Simulation summary

B1 La1 O6 W1 (P21) was studied in r2SCAN, where its ferroelectric switching barrier (upper bound) equals 141 meV per atom, its potential-well depth of the polar phase (upper limit) equals 75.5 meV per atom, its upper bound on the ideal switching field equals 81.3 MV/cm and its energy difference ΔE (non-polar reference minus polar structure) equals 141 meV per atom.
Within r2SCAN, Mn1 Na6 S4 (P63mc) is found to have a ferroelectric switching barrier (upper bound) of 66.7 meV per atom, a potential-well depth of the polar phase (upper limit) of 66.7 meV per atom and an energy difference ΔE (non-polar reference minus polar structure) of 66.7 meV per atom.
silver metaborate (Cc) was studied in r2SCAN, where its ferroelectric switching barrier (upper bound) equals 69.9 meV per atom, its potential-well depth of the polar phase (upper limit) equals 69.9 meV per atom, its upper bound on the ideal switching field equals 170 MV/cm and its energy difference ΔE (non-polar reference minus polar structure) equals 69.9 meV per atom.
Within r2SCAN, K6MgO4 (P63mc) is found to have a ferroelectric switching barrier (upper bound) of 114 meV per atom, a potential-well depth of the polar phase (upper limit) of 114 meV per atom, an upper bound on the ideal switching field of 320 MV/cm and an energy difference ΔE (non-polar reference minus polar structure) of 114 meV per atom.